Simulation summary

According to r²SCAN, Hf2NbBi [P4/mmm] has a convex hull distance ΔE_hull of 0.0 meV atom⁻¹, an E_coh per atom of 5.52 eV atom⁻¹, a density of states at the Fermi level of 0.58 per eV per atom, an unrenormalized Sommerfeld coefficient γ0 of 5.44 mJ/(mol K²), a mass density of 12.75 g/cm^3 and a SOC-corrected formation energy of -0.137 eV atom⁻¹.

According to r²SCAN, BaLaCu2O5 [P4/mmm] has a convex hull distance ΔE_hull of 20 meV atom⁻¹, an E_coh per atom of 5.19 eV atom⁻¹, a density of states at the Fermi level of 0.06 per eV per atom, an unrenormalized Sommerfeld coefficient γ0 of 1.35 mJ/(mol K²) and a mass density of 6.77 g/cm^3.

At the r²SCAN level, TaPd6Zn [P4/mmm] shows a convex hull distance ΔE_hull of 0.0 meV atom⁻¹, an E_coh per atom of 4.74 eV atom⁻¹, a density of states at the Fermi level of 0.35 per eV per atom, an unrenormalized Sommerfeld coefficient γ0 of 6.64 mJ/(mol K²), a mass density of 12.34 g/cm^3 and a SOC-corrected formation energy of -0.484 eV atom⁻¹.

At the r²SCAN level, ScRhIn2 [Cmcm] shows a convex hull distance ΔE_hull of 44 meV atom⁻¹, an E_coh per atom of 4.20 eV atom⁻¹, a density of states at the Fermi level of 0.49 per eV per atom, an unrenormalized Sommerfeld coefficient γ0 of 4.64 mJ/(mol K²) and a mass density of 7.76 g/cm^3.

At the r²SCAN level, SrRh2As2 [P2_1/c] shows a convex hull distance ΔE_hull of 0.0 meV atom⁻¹, an E_coh per atom of 4.58 eV atom⁻¹, a density of states at the Fermi level of 0.32 per eV per atom, an unrenormalized Sommerfeld coefficient γ0 of 3.75 mJ/(mol K²) and a mass density of 7.29 g/cm^3.

According to r²SCAN, BaCu5Ga7 [Imm2] has a convex hull distance ΔE_hull of 116 meV atom⁻¹, an E_coh per atom of 3.34 eV atom⁻¹, a density of states at the Fermi level of 0.27 per eV per atom, an unrenormalized Sommerfeld coefficient γ0 of 8.3 mJ/(mol K²) and a mass density of 7.56 g/cm^3.

According to r²SCAN, LaYPd2Ga2 [P-3m1] has a convex hull distance ΔE_hull of 32 meV atom⁻¹, an E_coh per atom of 4.54 eV atom⁻¹, a density of states at the Fermi level of 0.82 per eV per atom, an unrenormalized Sommerfeld coefficient γ0 of 11.64 mJ/(mol K²) and a mass density of 7.52 g/cm^3.

At the r²SCAN level, AgCo3Pd2Se8 [R3m] shows a convex hull distance ΔE_hull of 14 meV atom⁻¹, an E_coh per atom of 3.57 eV atom⁻¹, a density of states at the Fermi level of 0.46 per eV per atom, an unrenormalized Sommerfeld coefficient γ0 of 15.1 mJ/(mol K²) and a mass density of 6.95 g/cm^3.

According to r²SCAN, Y2In [Cmcm] has a convex hull distance ΔE_hull of 66 meV atom⁻¹, an E_coh per atom of 3.98 eV atom⁻¹, a density of states at the Fermi level of 0.83 per eV per atom, an unrenormalized Sommerfeld coefficient γ0 of 5.82 mJ/(mol K²) and a mass density of 5.63 g/cm^3.

At the r²SCAN level, LaY2Ru2 [P4/mbm] shows a convex hull distance ΔE_hull of 116 meV atom⁻¹, an E_coh per atom of 5.16 eV atom⁻¹, a density of states at the Fermi level of 0.46 per eV per atom, an unrenormalized Sommerfeld coefficient γ0 of 5.40 mJ/(mol K²) and a mass density of 7.50 g/cm^3.

At the r²SCAN level, Ca2RhPtSn4 [Amm2] shows a convex hull distance ΔE_hull of 0.0 meV atom⁻¹, an E_coh per atom of 4.28 eV atom⁻¹, a density of states at the Fermi level of 0.36 per eV per atom, an unrenormalized Sommerfeld coefficient γ0 of 6.80 mJ/(mol K²), a mass density of 7.83 g/cm^3 and a SOC-corrected formation energy of -0.728 eV atom⁻¹.

According to r²SCAN, Ti2Pd8As [Immm] has a convex hull distance ΔE_hull of 61 meV atom⁻¹, an E_coh per atom of 4.62 eV atom⁻¹, a density of states at the Fermi level of 0.34 per eV per atom, an unrenormalized Sommerfeld coefficient γ0 of 8.8 mJ/(mol K²) and a mass density of 10.02 g/cm^3.

At the r²SCAN level, La3Sc2Mg3 [Immm] shows a convex hull distance ΔE_hull of 64 meV atom⁻¹, an E_coh per atom of 3.15 eV atom⁻¹, a density of states at the Fermi level of 1.10 per eV per atom, an unrenormalized Sommerfeld coefficient γ0 of 20.72 mJ/(mol K²) and a mass density of 4.07 g/cm^3.

According to r²SCAN, Ba6IrAu2 [Pnnm] has a convex hull distance ΔE_hull of 0.0 meV atom⁻¹, an E_coh per atom of 3.40 eV atom⁻¹, a density of states at the Fermi level of 0.54 per eV per atom, an unrenormalized Sommerfeld coefficient γ0 of 11.52 mJ/(mol K²), a mass density of 5.55 g/cm^3 and a SOC-corrected formation energy of -0.467 eV atom⁻¹.

At the r²SCAN level, Ca2Au3In [Fmmm] shows a convex hull distance ΔE_hull of 57 meV atom⁻¹, an E_coh per atom of 3.51 eV atom⁻¹, a density of states at the Fermi level of 0.46 per eV per atom, an unrenormalized Sommerfeld coefficient γ0 of 6.48 mJ/(mol K²), a mass density of 9.37 g/cm^3 and a SOC-corrected formation energy of -0.715 eV atom⁻¹.

According to r²SCAN, NbSn5 [Pmma] has a convex hull distance ΔE_hull of 146 meV atom⁻¹, an E_coh per atom of 3.70 eV atom⁻¹, a density of states at the Fermi level of 0.45 per eV per atom, an unrenormalized Sommerfeld coefficient γ0 of 6.36 mJ/(mol K²), a mass density of 7.67 g/cm^3 and a SOC-corrected formation energy of 0.090 eV atom⁻¹.

At the r²SCAN+rVV10 level, BaIrAs [P2_13] shows a convex hull distance ΔE_hull of 0.0 meV atom⁻¹, an E_coh per atom of 5.21 eV atom⁻¹, a density of states at the Fermi level of 0.26 per eV per atom, an unrenormalized Sommerfeld coefficient γ0 of 1.83 mJ/(mol K²), a mass density of 9.07 g/cm^3 and a SOC-corrected formation energy of -0.895 eV atom⁻¹.

At the r²SCAN level, Na3Cr2PaS6 [C2/m] shows a convex hull distance ΔE_hull of 28 meV atom⁻¹, an E_coh per atom of 4.28 eV atom⁻¹, a density of states at the Fermi level of 0.24 per eV per atom, an unrenormalized Sommerfeld coefficient γ0 of 6.8 mJ/(mol K²), a mass density of 4.11 g/cm^3 and a SOC-corrected formation energy of -1.428 eV atom⁻¹.

According to r²SCAN+rVV10, La3SnS2 [Immm] has a convex hull distance ΔE_hull of 46 meV atom⁻¹, an E_coh per atom of 5.63 eV atom⁻¹, a density of states at the Fermi level of 0.38 per eV per atom, an unrenormalized Sommerfeld coefficient γ0 of 5.34 mJ/(mol K²), a mass density of 5.78 g/cm^3 and a SOC-corrected formation energy of -1.915 eV atom⁻¹.

At the r²SCAN level, La2RuRh3Si4 [P-4m2] shows a convex hull distance ΔE_hull of 0.0 meV atom⁻¹, an E_coh per atom of 6.01 eV atom⁻¹, a density of states at the Fermi level of 0.37 per eV per atom, an unrenormalized Sommerfeld coefficient γ0 of 8.7 mJ/(mol K²) and a mass density of 7.51 g/cm^3.

According to r²SCAN, BaPd4BiP2 [P4/mmm] has a convex hull distance ΔE_hull of 80 meV atom⁻¹, an E_coh per atom of 4.06 eV atom⁻¹, a density of states at the Fermi level of 0.56 per eV per atom, an unrenormalized Sommerfeld coefficient γ0 of 10.48 mJ/(mol K²), a mass density of 8.08 g/cm^3 and a SOC-corrected formation energy of -0.605 eV atom⁻¹.

According to r²SCAN, NbVRh6 [P4/mmm] has a convex hull distance ΔE_hull of 14 meV atom⁻¹, an E_coh per atom of 5.96 eV atom⁻¹, a density of states at the Fermi level of 0.51 per eV per atom, an unrenormalized Sommerfeld coefficient γ0 of 9.60 mJ/(mol K²) and a mass density of 11.33 g/cm^3.

At the r²SCAN level, Y4SiSeS2 [P2/m] shows a convex hull distance ΔE_hull of 21 meV atom⁻¹, an E_coh per atom of 5.62 eV atom⁻¹, a density of states at the Fermi level of 0.32 per eV per atom, an unrenormalized Sommerfeld coefficient γ0 of 6.00 mJ/(mol K²) and a mass density of 4.77 g/cm^3.

According to r²SCAN, Cs2PaMo3O12 [R-3m] has a convex hull distance ΔE_hull of 58 meV atom⁻¹, an E_coh per atom of 5.74 eV atom⁻¹, a density of states at the Fermi level of 0.33 per eV per atom, an unrenormalized Sommerfeld coefficient γ0 of 14.0 mJ/(mol K²), a mass density of 5.50 g/cm^3 and a SOC-corrected formation energy of -2.487 eV atom⁻¹.

At the r²SCAN level, WCo2Rh [Cmcm] shows a convex hull distance ΔE_hull of 64 meV atom⁻¹, an E_coh per atom of 5.75 eV atom⁻¹, a density of states at the Fermi level of 0.51 per eV per atom, an unrenormalized Sommerfeld coefficient γ0 of 4.80 mJ/(mol K²), a mass density of 13.45 g/cm^3 and a SOC-corrected formation energy of -0.029 eV atom⁻¹.

At the r²SCAN level, TiCoIrGe [I-4m2] shows a convex hull distance ΔE_hull of 89 meV atom⁻¹, an E_coh per atom of 5.63 eV atom⁻¹, a density of states at the Fermi level of 0.15 per eV per atom, an unrenormalized Sommerfeld coefficient γ0 of 1.40 mJ/(mol K²), a mass density of 11.61 g/cm^3 and a SOC-corrected formation energy of -0.524 eV atom⁻¹.

According to r²SCAN, Mg2Au3Al2 [C2/m] has a convex hull distance ΔE_hull of 69 meV atom⁻¹, an E_coh per atom of 3.47 eV atom⁻¹, a density of states at the Fermi level of 0.32 per eV per atom, an unrenormalized Sommerfeld coefficient γ0 of 5.25 mJ/(mol K²), a mass density of 9.09 g/cm^3 and a SOC-corrected formation energy of -0.511 eV atom⁻¹.

According to r²SCAN+rVV10, La3CTe [P2_1/m] has a convex hull distance ΔE_hull of 51 meV atom⁻¹, an E_coh per atom of 5.40 eV atom⁻¹, a density of states at the Fermi level of 0.51 per eV per atom, an unrenormalized Sommerfeld coefficient γ0 of 6.05 mJ/(mol K²), a mass density of 6.18 g/cm^3 and a SOC-corrected formation energy of -0.823 eV atom⁻¹.

At the r²SCAN level, Sc4Mg3Ni [P4/mmm] shows a convex hull distance ΔE_hull of 23 meV atom⁻¹, an E_coh per atom of 3.37 eV atom⁻¹, a density of states at the Fermi level of 0.78 per eV per atom, an unrenormalized Sommerfeld coefficient γ0 of 14.80 mJ/(mol K²) and a mass density of 3.01 g/cm^3.

According to r²SCAN, HfZr3N4 [R-3m] has a convex hull distance ΔE_hull of 33 meV atom⁻¹, an E_coh per atom of 7.25 eV atom⁻¹, a density of states at the Fermi level of 0.30 per eV per atom, an unrenormalized Sommerfeld coefficient γ0 of 5.76 mJ/(mol K²), a mass density of 8.83 g/cm^3 and a SOC-corrected formation energy of -1.927 eV atom⁻¹.

According to r²SCAN, CaPd12Sn3 [P4/mmm] has a convex hull distance ΔE_hull of 17 meV atom⁻¹, an E_coh per atom of 4.32 eV atom⁻¹, a density of states at the Fermi level of 0.39 per eV per atom, an unrenormalized Sommerfeld coefficient γ0 of 14.7 mJ/(mol K²), a mass density of 10.65 g/cm^3 and a SOC-corrected formation energy of -0.496 eV atom⁻¹.

At the r²SCAN level, Hf3Cu4Ge2 [P-62m] shows a convex hull distance ΔE_hull of 0.0 meV atom⁻¹, an E_coh per atom of 5.18 eV atom⁻¹, a density of states at the Fermi level of 0.32 per eV per atom, an unrenormalized Sommerfeld coefficient γ0 of 6.84 mJ/(mol K²), a mass density of 11.21 g/cm^3 and a SOC-corrected formation energy of -0.468 eV atom⁻¹.